First-principles data

formula & symmetry & theory & unit cell volume [Å³] & number of atoms in the cell & volume per atom [Å³] \\
\hline
D022 VNi3 & I4/mmm & GGA-PBEsol & 86.11 & 8 & 10.76 \\